compound & space group & functional & result \\
\hline
CsBiO$_2$ & C2/c & PET-MAD-S 1.6 (machine-learned potential) & unit-cell volume 393.0 Å³; number of formula units Z 4; volume per atom 24.56 Å³ \\
caesium lithium molybdate & F$\bar{4}$3m & r²SCAN & unit cell volume 595.8 Å³; number of formula units Z 4 \\